Crystal, Symmetry, Method, net magnetic moment μ [μB per atom]
Cs2Bi2ZrO6, R-3m, r2SCAN, 0.00
monoclinic HfMoRh2Ge2, "P21/m, No. 11", r2SCAN, 0.06
tetragonal Cs2ZnCo2Te4, "P42/nnm, No. 134", r2SCAN+rVV10, 0.00
hexagonal BaRh4Sn6, "P-6m2, No. 187", r2SCAN, 0.00
cubic Ba2LuUO6, "Fm-3m, No. 225", r2SCAN+U, 0.00
YCoIrGa2, P4/nmm, PBE, 0.00
hexagonal ScFe2Co3, "P6/mmm, No. 191", PBE, 1.48
(NF3)(CF4), R3m, rev-vdW-DF2, 0.00
triclinic ZrNI, "P-1, No. 2", PBE, 0.00
K2PtAt6, I4/mmm, r2SCAN+rVV10, 0.00
rhombohedral KCd4P3, "R-3m, No. 166", HSE06, 0.00
triclinic CuFe2(AsO4)2(OH)2, "P-1, No. 2", r2SCAN+U, 0.00
trigonal Li3Sc2Nb2C3, "P-3m1, No. 164", r2SCAN, 0.08
cubic ZrNi3B, "Pm-3m, No. 221", PBE, 0.00
tetragonal Ba2Au3Ge5, "P4mm, No. 99", r2SCAN, 0.00
brownmillerite-type Sr2Fe2O5, "Ima2, No. 46", r2SCAN+U+rVV10, 0.00
hexagonal KAuTe, "P63/mmc, No. 194", r2SCAN, 0.00
monoclinic UTiO5, "C2/c, No. 15", r2SCAN+rVV10, 0.00
normal spinel Mg2SnO4, Fd-3m, r2SCAN, 0.00
CeCdF6, P21/m, r2SCAN+U, 0.00
hexagonal Be, "P6/mmm, No. 191", r2SCAN, 0.00
Cs2GaBi, C2/c, PBE, 0.00
Cr3PtN, Pm-3m, PBE, 0.22
InGa3AsP3, Cm, r2SCAN+rVV10, 0.00